Calculated properties

| crystal | space group | method | result |
|---|---|---|---|
| PuBaCl₆ | R3̄, #148 | r²SCAN+rVV10 | hole effective mass in the ab plane 25 m_0; mh* (∥ c) 4.8 m_0 |
| C₁₂H₁₂Cl₂N₂O₄S | P1̄, #2 | r²SCAN+rVV10 | hole eff. mass (16° from a) 2.0 m_0; hole effective mass at 6° from the normal to the ab plane 9.8 m_0; mh* (15° from b) 13 m_0 |
| Rh₂PbLi₂O₆ | C2/m, #12 | DFT (r2SCAN) | hole eff. mass (2° from a) 1.5 m_0; hole effective mass along the b axis 2.9 m_0; hole effective mass at 2° from the normal to the ab plane 9.5 m_0 |
| Ni₂Na₂B₁₂O₂₁ | C2/c, #15 | r²SCAN+U | hole effective mass along the b axis 12 m_0; hole mass 9° off the c-axis 45 m_0 |
| Fe2O(SO4)2 | C2/m | r²SCAN+U | hole mass 16° off the c-axis 7.3 m_0; hole effective mass along the b axis 8.0 m_0; hole effective mass at 16 degrees from the direction perpendicular to the bc plane 21 m_0 |
| manganese(III) orthophosphate | P1̄, #2 | r²SCAN+U | hole effective mass at 23 degrees from the direction perpendicular to the bc plane 2.8 m_0; hole effective mass mh* at 17° to the [11̄1] axis 4.3 m_0; hole effective mass mh* at 20° to the [111] axis 9.0 m_0 |
| GaCuCOCl₄ | P1̄, #2 | r²SCAN+rVV10 | hole effective mass mh* at 23° to the [11̄1] axis 13 m_0; hole effective mass mh* at 16° to the [101̄] axis 16 m_0 |
| MgIn2N2 | R-3m | DFT (r2SCAN) | hole effective mass in the ab plane 4.2 m_0; mh* (∥ c) 0.20 m_0 |
| MnLa₂O₅ | P2₁/c, #14 | r²SCAN+U | hole effective mass along the b axis 4.1 m_0; hole mass 8° off the c-axis 4.2 m_0; hole effective mass at 8 degrees from the direction perpendicular to the bc plane 10 m_0 |
| InCaF₅ | C2/c, #15 | DFT (r2SCAN) | hole effective mass at 8 degrees from the direction perpendicular to the bc plane 4.2 m_0; hole effective mass along the b axis 8.0 m_0; hole mass 8° off the c-axis 25 m_0 |
| Co₂La₂O₃Se₂ | I4/mmm, #139 | DFT (r2SCAN) | hole effective mass in the ab plane 13 m_0 |
| TaTiCa₂O₆ | P2₁/m, #11 | r²SCAN+U | hole effective mass mh* at 6° to the [101̄] axis 1.8 m_0; hole effective mass mh* at 4° to the [101] axis 3.3 m_0 |
| InSbS₄ | Imma, #74 | DFT (r2SCAN) | hole mass along the a-axis 0.37 m_0; hole effective mass along the b axis 5.7 m_0; mh* (∥ c) 14 m_0 |
| α-lanthanum disulphide | - | DFT (r2SCAN) | mh* (∥ c) 0.31 m_0; hole effective mass along the b axis 0.51 m_0; hole mass along the a-axis 6.6 m_0 |
| MnHg₄Te₅ | I4̄, #82 | r²SCAN+rVV10 | hole effective mass in the ab plane 0.81 m_0; mh* (∥ c) 0.65 m_0 |
| C₂₀H₄₀N₄P₂ | P1̄, #2 | r²SCAN+rVV10 | hole effective mass along [11̄0] 2.5 m_0; hole effective mass mh* at 25° to the [110] axis 8.1 m_0 |
| Ag₂BaGeSe₂S₂ | C2, #5 | r²SCAN+rVV10 | hole effective mass at 10° from the normal to the ab plane 0.34 m_0; hole eff. mass (10° from a) 0.42 m_0; hole effective mass along the b axis 0.71 m_0 |
| VAlAsO₆ | P4₂nm, #102 | r²SCAN+U | hole effective mass in the ab plane 12 m_0; mh* (∥ c) 10 m_0 |
| dizinc titanate | Imma, #74 | DFT (r2SCAN) | hole mass along the a-axis 0.93 m_0; mh* (∥ c) 1.6 m_0; hole effective mass along the b axis 4.5 m_0 |
| Na₄ZnP₆O₁₈·6H₂O | P1̄, #2 | DFT (r2SCAN) | hole eff. mass (5° from a) 14 m_0 |
| C4H9NO3 | P212121 | r²SCAN+rVV10 | hole mass along the a-axis 5.0 m_0; hole effective mass along the b axis 11 m_0 |
| BaV2O4(SeO3)2·H2O | P21/c | DFT (r2SCAN) | hole effective mass mh* normal to the (001) plane 6.8 m_0; hole effective mass along the b axis 8.7 m_0; hole mass along the a-axis 44 m_0 |
| V₂Ga₂O₇ | C2/c, #15 | r²SCAN+U | hole mass along the a-axis 2.6 m_0; hole effective mass mh* normal to the (001) plane 4.4 m_0; hole effective mass along the b axis 8.9 m_0 |
| CoKRbCl₄ | P2₁/m, #11 | r²SCAN+U+rVV10 | hole effective mass along the b axis 4.6 m_0; hole effective mass mh* at 15° to the [101̄] axis 26 m_0; hole effective mass mh* at 3° to the [101] axis 33 m_0 |